DFT results

According to r2SCAN, AlCo₃Fe₂ (Cmmm) has a density of states at the Fermi level of 0.17 per eV per atom.

According to PBEsol, Al₂CoFe₄ (R-3m) (P = 4 GPa) (remark: doubtful: the average over energy may be far from the value at the Fermi level itself, and can even change the other way) has an electronic density of states near the Fermi level (within about 0.2 eV) of 0.845 states/eV per atom.

At the HSE06 level, a (010) slab of RbSbBrF₃ (P-1) (outermost layer F, subsurface Rb, from the bulk band edges) shows a surface ionization potential (IP) of 6.9 eV.

At the r2SCAN+rVV10 level, NiIr₂ (P-3m1) ([11-20] axis strained by +2%, remaining dimensions unchanged) shows an electronic density of states near the Fermi level (within about 0.2 eV) of 1.095 states/eV per atom, an average Fermi velocity of 4.424 10⁵ m/s, a spin polarization P close to the Fermi level of -22.54 %, a largest on-site spin moment of 0.563 μB, a strain energy per atom of 9.552 meV atom⁻¹ and a uniaxial stress (+ tensile, − compressive) of 11.23 GPa.

According to HSE06, AlWO₄ (C2/m) (applied [100]–[010] shear of +3%) has a theoretical band gap Eg of 2.3 eV.

At the r2SCAN+rVV10 level, NdMg₂(111) on top of Ru(0001) shows a work of separation (WoS) of 3.45 J/m², a shortest nearest-neighbor distance across the interface of 2.53 Å and a contact potential difference (CPD) of -1.83 eV.

According to r2SCAN+rVV10, In(110) on top of Y₂Si₂O₇(110) (remark: this method failed a lab check: work of separation) has a work of separation (WoS) of 0.534 J/m².

At the r2SCAN level, SrRhC2 (Amm2) shows a density of states at the Fermi level of 0.21 per eV per atom.

According to r2SCAN, Al₁₂V₁₄La₅ (P-4m2) has a maximum on-site magnetic moment of 1.94 μB, a magnetization of 0.00 T, an absolute value of the spin polarization at EF of 0.00 % and a min(E_non-FM) − EFM of -25.2 meV per magnetic atom.

According to AMSET without the carriers' screening of phonons (r2SCAN's bands fitted to HSE06's, with spin-orbit coupling), 1T-SnSe2 (P-3m1) (temperature: 300, bands: hse06, carriers: electrons, doping: 19) has an electron mobility at 300 K (AMSET) of 131 cm2/V·s, an AMSET electron mobility along the second-best axis at 300 K of 132 cm2/V·s, a fraction of electron scattering due to polar phonons in the pure crystal at 300 K of 94 %, an inverse electron lifetime due to polar phonons in the impurity-free crystal at 300 K of 44.1 per ps, an electron mobility at n = 10¹⁹ cm⁻³ and 300 K (AMSET) of 95 cm2/V·s and an electrical conductivity at an electron concentration of 10¹⁹ cm⁻³ and 300 K (AMSET) of 152 S/cm. Experimentally, SnSe2 (P-3m1) has an electron mobility of 33 cm²/(V s) (single crystal, n-type).

According to r2SCAN+U, FeGeO3 (C2/c) has a shear modulus of 35.4 GPa, a tensile modulus of 95.6 GPa, a ν of 0.35, a crystallographic density Dx of 4.74 g/cc, an incompressibility K of 97.6 GPa and an elastic anisotropy index Aᵁ of 0.89. When FeGeO3 (phase not stated) is measured, the bulk modulus is 90 GPa.

At the r2SCAN level, Ti6CrRu5 (Immm) shows a density of states at the Fermi level of 0.56 per eV per atom.

At the r2SCAN level, InGa₂NAs₂ (P3m1) shows a volume per atom of 21 Å^3/atom.

According to r2SCAN+rVV10, Pb(111) on WSi2(001) (molybdenum disilicide structure) has an interfacial cleavage energy of 1.56 J/m², an adhesion work (no more than twice the surface energy of the metal) of 0.93 J/m², a contact angle (CA) of 0 ° and an interfacial spacing d of 2.23 Å.

According to r2SCAN with HSE06 band edges, K on Ba's site in cubic BaF2 (Fm-3m) (in the growth that favours it most) (remark: further charges may be stable) has a ΔHf (EF = E_VBM + Eg/2) of -1.44 eV.

According to r2SCAN+rVV10 with the gap of HSE06, with independent particles, AlCuGeSiN₄ (Pc) has a max. principal optical refractive index extrapolated to zero photon energy of 2.20 and an oscillator energy in the single-oscillator model of refractive index dispersion of 8.8 eV.